[r2SCAN] monoclinic CS2Sc4Se (P2/m, no. 10): real dielectric function ε_1(633 nm) = 4.2, imaginary part of the relative permittivity at 633 nm = 4.4
[r2SCAN] tetragonal AlFe6Si (P4/mmm, no. 123): imaginary part of the relative permittivity at 633 nm = 19
[r2SCAN] hexagonal CGaNbTa (P-6m2, no. 187): real dielectric function ε_1(633 nm) = 7.4, imaginary part of the relative permittivity at 633 nm = 17
[r2SCAN] tetragonal RhSiZr4 (I422, no. 97): real dielectric function ε_1(633 nm) = -9.3, imaginary part of the relative permittivity at 633 nm = 21
[r2SCAN] monoclinic In2La3Rh4 (C2/m, no. 12): real dielectric function ε_1(633 nm) = 1.2, imaginary part of the relative permittivity at 633 nm = 18
[r2SCAN] tetragonal Hg4KNa2 (I4/mmm, no. 139): real dielectric function ε_1(633 nm) = -3.1, imaginary part of the relative permittivity at 633 nm = 3.5
[r2SCAN] orthorhombic Au4Ge2Sc3Si2 (Immm, no. 71): real dielectric function ε_1(633 nm) = 9.8, imaginary part of the relative permittivity at 633 nm = 23
[r2SCAN] TaRh5Zn4 (P4/mmm): real dielectric function ε_1(633 nm) = 0.66, imaginary part of the relative permittivity at 633 nm = 19
[r2SCAN] orthorhombic Ag4Au8In (Pmm2, no. 25): real dielectric function ε_1(633 nm) = -16, imaginary part of the relative permittivity at 633 nm = 5.5
[r2SCAN] tetragonal N3Sc10Sn4 (I4/mmm, no. 139): real dielectric function ε_1(633 nm) = 3.9, imaginary part of the relative permittivity at 633 nm = 13
[r2SCAN] tetragonal Ge2NiPtSr (I-4m2, no. 119): real dielectric function ε_1(633 nm) = -0.06, imaginary part of the relative permittivity at 633 nm = 8.6
[r2SCAN] cubic Al12NiY4 (Im-3m, no. 229): real dielectric function ε_1(633 nm) = -0.06, imaginary part of the relative permittivity at 633 nm = 26
[r2SCAN] monoclinic AsSc6Se5 (C2/m, no. 12): real dielectric function ε_1(633 nm) = -1.5, imaginary part of the relative permittivity at 633 nm = 2.7
[r2SCAN] orthorhombic BaGa2Mg4 (Cmmm, no. 65): real dielectric function ε_1(633 nm) = -8.0, imaginary part of the relative permittivity at 633 nm = 22
[r2SCAN] hexagonal C2Hf3P (P63/mmc, no. 194): real dielectric function ε_1(633 nm) = 11, imaginary part of the relative permittivity at 633 nm = 20
[r2SCAN] hexagonal AlRh3 (P63/mmc, no. 194): real dielectric function ε_1(633 nm) = -15, imaginary part of the relative permittivity at 633 nm = 33